DFT results

perovskite YTiO₃ in No. 62 by r2SCAN+U+rVV10 => unit-cell volume 230.4 Å³, number of formula units Z 4
Mg₂ZnN₂ in No. 139 by DFT-PBEsol => unit-cell volume (10 atoms) 118.5 Å³